We ran r2SCAN+rVV10 with HSE06 band edges on the AlAs(111)A/BaS₃(101) interface and found that its valence-band edge of AlAs above that of BaS₃ is -0.29 eV and its conduction-band edge of AlAs above that of BaS₃ is -0.76 eV. We ran r2SCAN+rVV10 with HSE06 band edges on Ia-3 Y2O3(110) on I-42d CuBS2(101) and found that its valence-band edge of Y₂O₃ above that of CuBS₂ is -1.98 eV and its conduction-band edge of Y₂O₃ above that of CuBS₂ is 0.960 eV. We ran r2SCAN+rVV10 with HSE06 band edges on the GeSe(100)/MgTe₂O₅(010) interface and found that its valence-band edge of GeSe above that of MgTe₂O₅ is 1.51 eV and its conduction-band edge of GeSe above that of MgTe₂O₅ is -0.429 eV. When the CaS(100)/FeP₂(010) interface, fit 2 is calculated with r2SCAN+rVV10 with HSE06 band edges, the valence-band edge of CaS above that of FeP₂ is -0.545 eV and the conduction-band edge of CaS above that of FeP₂ is 1.24 eV. When the Ca₃AsN(110)/Pd₃P₂S₈(0001) interface is calculated with r2SCAN+rVV10 with HSE06 band edges, the valence-band edge of Ca₃AsN above that of Pd₃P₂S₈ is 1.40 eV and the conduction-band edge of Ca₃AsN above that of Pd₃P₂S₈ is 0.51 eV. When the Sb₂TeSe₂(0001)/BaSnO₃(100) interface is calculated with r2SCAN+rVV10 with HSE06 band edges, the valence-band edge of Sb₂TeSe₂ above that of BaSnO₃ is 1.38 eV and the conduction-band edge of Sb₂TeSe₂ above that of BaSnO₃ is -0.698 eV. We ran r2SCAN+rVV10 with HSE06 band edges on the ZnSe(110)/Al₂TiO₅(010) interface and found that its valence-band edge of ZnSe above that of Al₂TiO₅ is 2.60 eV and its conduction-band edge of ZnSe above that of Al₂TiO₅ is 0.220 eV. When the InAs(110)/CdGeAs₂(101) interface is calculated with r2SCAN+rVV10 with HSE06 band edges, the valence-band edge of InAs above that of CdGeAs₂ is -0.322 eV and the conduction-band edge of InAs above that of CdGeAs₂ is -0.485 eV. When the K₂S₃(110)/Hf₂N₂S(0001) interface is calculated with r2SCAN+rVV10 with HSE06 band edges, the valence-band edge of K₂S₃ above that of Hf₂N₂S is 0.08 eV and the conduction-band edge of K₂S₃ above that of Hf₂N₂S is 0.70 eV. We ran r2SCAN+rVV10 with HSE06 band edges on P63/mmc AgAlO2(10-10) on R-3m AgScO2(0001) and found that its valence-band edge of AgAlO₂ above that of AgScO₂ is -1.12 eV and its conduction-band edge of AgAlO₂ above that of AgScO₂ is -1.77 eV. We ran HSE06 hybrid DFT on the AgI(110)/HgCdTe₂(112) [zincblende (110)] interface, fit 3 (remark: not checked against measurements) and found that its valence-band edge of AgI above that of HgCdTe₂ is -0.35 eV and its conduction-band edge of AgI above that of HgCdTe₂ is 1.47 eV. When the CaMoO₄(001)/Ca₃VN₃(100) interface is calculated with r2SCAN+rVV10 with HSE06 band edges, the valence-band edge of CaMoO₄ above that of Ca₃VN₃ is -4.01 eV and the conduction-band edge of CaMoO₄ above that of Ca₃VN₃ is -1.09 eV. We ran r2SCAN+rVV10 with HSE06 band edges on the AlP(100)/PbSb₂O₆(101̄2) interface and found that its valence-band edge of AlP above that of PbSb₂O₆ is 0.93 eV and its conduction-band edge of AlP above that of PbSb₂O₆ is -0.02 eV. We ran r2SCAN+rVV10 with HSE06 band edges on R-3m Sr3V2O8(01-12) on F-43m SiC(110) and found that its valence-band edge of Sr₃V₂O₈ above that of SiC is -3.20 eV and its conduction-band edge of Sr₃V₂O₈ above that of SiC is -0.19 eV. When F-43m InP(111)B on P63/mmc WSe2(0001), fit 2 is calculated with r2SCAN+rVV10 with HSE06 band edges, the valence-band edge of InP above that of WSe₂ is 0.291 eV and the conduction-band edge of InP above that of WSe₂ is 0.258 eV. We ran r2SCAN+rVV10 with HSE06 band edges on the Bi₂GeTe₄(0001)/As₂Te₃(001) interface, fit 2 and found that its valence-band edge of Bi₂GeTe₄ above that of As₂Te₃ is -0.355 eV and its conduction-band edge of Bi₂GeTe₄ above that of As₂Te₃ is -0.676 eV. When P-43m Cu3TaSe4(110) on Fd-3m MgAl2O4(110) is calculated with r2SCAN+rVV10 with HSE06 band edges, the valence-band edge of Cu₃TaSe₄ above that of MgAl₂O₄ is 3.58 eV and the conduction-band edge of Cu₃TaSe₄ above that of MgAl₂O₄ is -1.30 eV. When the interface of InN with AlN is measured, the valence band offset is 1.32 eV (in size, along [0001]) and the conduction band offset is 2.4 eV (in size, (000-1) face, InN on AlN(000-1), photoemission). When the InN(101̄0)/AlN(101̄0) interface is calculated with HSE06 hybrid DFT (remark: this method missed its lab check), the valence-band edge of InN above that of AlN is 1.08 eV and the conduction-band edge of InN above that of AlN is -3.88 eV. When 4H SiC(11-20) on R-3c Fe2O3(01-12) is calculated with r2SCAN+rVV10 with HSE06 band edges, the valence-band edge of SiC above that of Fe₂O₃ is 1.26 eV and the conduction-band edge of SiC above that of Fe₂O₃ is 0.96 eV. When the Se(101̄0)/rhombohedral MoS₂(0001) interface is calculated with r2SCAN+rVV10 with HSE06 band edges, the valence-band edge of Se above that of MoS₂ is 0.349 eV and the conduction-band edge of Se above that of MoS₂ is 0.514 eV. When the MgF₂(100)/NdOBr(001) interface is calculated with r2SCAN+rVV10 with HSE06 band edges (remark: 4f levels left out), the valence-band edge of MgF₂ above that of NdOBr is -3.93 eV and the conduction-band edge of MgF₂ above that of NdOBr is 0.203 eV. When F-43m BN(110) on P-3m1 Li2CeN2(10-11) is calculated with r2SCAN+rVV10 with HSE06 band edges, the valence-band edge of BN above that of Li₂CeN₂ is -1.51 eV and the conduction-band edge of BN above that of Li₂CeN₂ is 1.61 eV.